Task: estimate the r2SCAN result for Ni7Co12Li2 [P2/m] (remark: the magnetic order is undecided).
Answer: largest atomic magnetic moment 2.02 Bohr magnetons, μ_0M 1.33 T, magnitude of the spin polarisation of the Fermi-level density of states 59 % and ferromagnetic stabilization energy relative to the lowest competing magnetic order 0.0 meV per magnetic atom

Task: estimate the r2SCAN result for Ni4MgP3 [P4/mmm].
Answer: ε_2 at 3 eV excluding the intraband (Drude) term 14 and ε_2 at 5 eV excluding the intraband (Drude) term 8.1

Task: estimate the r2SCAN result for Al4CoY [Cmcm].
Answer: plasma frequency 4.26 eV, v_F,rms 6.05 ×10⁵ m/s, ρλ 17.2 ×10⁻¹⁶ Ω m², ħω_p,min 2.52 eV, largest principal plasma frequency 5.17 eV and resistivity scaling figure of merit ρλ for the best axis 11.3 ×10⁻¹⁶ Ω m²

Q: What does r2SCAN+U give for FeKB4O6F3 [P21/c]?
A: The average electron effective mass is 41.00 m0.

Task: estimate the r2SCAN result for Rh3Sc5 [P63/mcm].
Answer: Fermi-level DOS projected onto Sc 3d orbitals (per eV per Sc atom) 1.07 and Fermi-level DOS projected onto Rh 4d orbitals (per eV per Rh atom) 0.28

Q: What does MACE-MPA-0 (machine-learned potential) give for Sr2HfSnO6 [C2/m]?
A: The atomic volume is 13.8 Å³ per atom.

Task: estimate the r2SCAN result for Ti2CBi [P63/mmc].
Answer: optical dielectric constant (real part, 633 nm) -2.8 and ε″(633 nm) 19

Q: What does PBEsol give for CdB2SiO6 [R-3] (on the lattice of CdB2GeO6)?
A: The static dielectric constant ε_0 is 11.1.